DFT results

Formula, Symmetry, Functional, Result
rhombohedral CuLuTe4Zn2 (10-17), #160, r²SCAN+rVV10, surface energy 0.57 J/m²
hexagonal Fe3Ge2Sr, #194, r2SCAN, magnetic moment 0.00 μB per atom
orthorhombic Li4N3V, #73, r²SCAN shifted to the HSE06 gap, refractive index at 589 nm (along a) 2.47; refractive index at 589 nm (along b) 2.49; refractive index at 589 nm (along c) 2.61
tetragonal Ge3La2NiRh4, #115, r2SCAN, shear modulus 43.5 GPa; Young's modulus 118 GPa; Poisson ratio 0.36; density 8.82 g/cm³; hydrostatic bulk modulus 142 GPa; universal anisotropy index 0.10